Simulation summary

According to r²SCAN+rVV10, orthorhombic K2CaZnAs2 [Ibam] has an electron density-of-states effective mass of 0.21 m₀, a conduction band effective density of states Nc at 300 K of 2.5e+18 cm⁻³, a gap to the next-higher conduction band of 0.44 eV, a hole effective mass mh* of 1.1 m₀, a mh* (DOS) of 2.2 m₀ and a 300 K effective density of valence-band states NV of 8e+19 cm⁻³.